compound & symmetry & functional & result \\
\hline
InN2Y3 & P63/mmc, #194 & r2SCAN & unscreened free-carrier plasma energy ħω_p 3.90 eV; lowest bare plasma energy over all polarisations 1.15 eV; ħω of the lowest plasmon 12.71 eV; localized surface plasmon resonance quality factor −ε1/ε2 at 633 nm 0.31; total solar absorptance of an opaque surface 50 %; T_lum (film thickness 10 nm) 48 % \\
ScZn2Zr & P4/mmm, #123 & r2SCAN & unscreened free-carrier plasma energy ħω_p 3.38 eV; lowest bare plasma energy over all polarisations 3.04 eV; ħω of the lowest plasmon 14.38 eV; total solar absorptance of an opaque surface 48 %; T_lum (film thickness 10 nm) 22 %; spectral width of the hyperbolic regime 0.00 eV \\
Au6BaGa2Ge2 & P-1, #2 & r2SCAN & unscreened free-carrier plasma energy ħω_p 3.98 eV; lowest bare plasma energy over all polarisations 3.21 eV; ħω of the lowest plasmon 10.65 eV; localized surface plasmon resonance quality factor −ε1/ε2 at 633 nm 0.34; total solar absorptance of an opaque surface 39 %; T_lum (film thickness 10 nm) 26 % \\
AgSn3Sr2Zn4 & P-4m2, #115 & r2SCAN & unscreened free-carrier plasma energy ħω_p 4.29 eV; lowest bare plasma energy over all polarisations 2.87 eV; ħω of the lowest plasmon 11.81 eV; total solar absorptance of an opaque surface 45 %; T_lum (film thickness 10 nm) 19 %; spectral width of the hyperbolic regime 0.00 eV \\
Ca2Ge2Pt3 & C2/m, #12 & r2SCAN & unscreened free-carrier plasma energy ħω_p 3.69 eV; lowest bare plasma energy over all polarisations 2.11 eV; ħω of the lowest plasmon 14.15 eV; localized surface plasmon resonance quality factor −ε1/ε2 at 633 nm 0.32; total solar absorptance of an opaque surface 44 %; T_lum (film thickness 10 nm) 39 % \\
CoNbNiRh & Pmmm, #47 & r2SCAN & unscreened free-carrier plasma energy ħω_p 3.76 eV; lowest bare plasma energy over all polarisations 3.42 eV; ħω of the lowest plasmon 9.49 eV; total solar absorptance of an opaque surface 37 %; T_lum (film thickness 10 nm) 8 %; spectral width of the hyperbolic regime 0.00 eV \\
Al3Ca3Ga8 & Immm, #71 & r2SCAN & unscreened free-carrier plasma energy ħω_p 4.76 eV; lowest bare plasma energy over all polarisations 3.87 eV; ħω of the lowest plasmon 13.69 eV; localized surface plasmon resonance quality factor −ε1/ε2 at 633 nm 0.09; total solar absorptance of an opaque surface 33 %; T_lum (film thickness 10 nm) 13 % \\
InPdTm & P-62m, #189 & r2SCAN & unscreened free-carrier plasma energy ħω_p 4.03 eV; lowest bare plasma energy over all polarisations 3.18 eV; localized surface plasmon resonance quality factor −ε1/ε2 at 633 nm 0.11; total solar absorptance of an opaque surface 43 %; T_lum (film thickness 10 nm) 30 %; interband ε2 averaged over 800–2500 nm 28 \\
Mg3Pd2Ga3 & Cmcm & r2SCAN & unscreened free-carrier plasma energy ħω_p 6.02 eV; lowest bare plasma energy over all polarisations 4.84 eV; ħω of the lowest plasmon 13.67 eV; localized surface plasmon resonance quality factor −ε1/ε2 at 633 nm 1.3; total solar absorptance of an opaque surface 24 %; T_lum (film thickness 10 nm) 30 % \\
AgCaCu10 & Pmmm, #47 & r2SCAN & unscreened free-carrier plasma energy ħω_p 5.64 eV; lowest bare plasma energy over all polarisations 5.22 eV; ħω of the lowest plasmon 7.48 eV; localized surface plasmon resonance quality factor −ε1/ε2 at 633 nm 0.75; total solar absorptance of an opaque surface 29 %; T_lum (film thickness 10 nm) 31 % \\
BMgNNi & P4/nmm, #129 & r2SCAN & unscreened free-carrier plasma energy ħω_p 2.33 eV; lowest bare plasma energy over all polarisations 0.64 eV; ħω of the lowest plasmon 14.45 eV; total solar absorptance of an opaque surface 57 %; spectral width of the hyperbolic regime 0.37 eV \\
Al16Co3La4 & P4/mmm, #123 & r2SCAN & unscreened free-carrier plasma energy ħω_p 2.46 eV; lowest bare plasma energy over all polarisations 1.23 eV; ħω of the lowest plasmon 14.66 eV; total solar absorptance of an opaque surface 43 %; T_lum (film thickness 10 nm) 17 %; spectral width of the hyperbolic regime 0.00 eV \\